Calculated properties

Formula; Symmetry; Functional; Result
HfV₃SiC₂; Cmcm, No. 63; PBEsol; "cell volume 330.1 Å³; number of formula units Z 4"
Mg₂AgAlSe₄; I-42m, No. 121; MACE-MPA-0+D3(BJ) (machine-learned potential); "unit cell volume (Z = 2) 401.5 Å³; volume per atom 25.10 Å³"